* CoRuAu in P3m1: r2SCAN cell volume 85.44 Å³, number of atoms in the cell 6, volume per atom 14.24 Å³
* Co7Si18 in R-3m: r2SCAN cell volume (hexagonal axes, Z = 3) 1014 Å³